Calculated properties

r2SCAN+U gives NiGeTeO$_{6}$ [P$\bar{3}$1c] a mean spins with what they induce (Ni) of 2 μB.
r2SCAN meta-GGA gives TiAu$_{4}$In [Pmmm] a mean spins with what they induce (Ti) of 0.84 μB.
r2SCAN+U predicts that KCuPO$_{4}$·H$_{2}$O [P2$_{1}$/c] has a mean spins with what they induce (Cu) of 1 μB.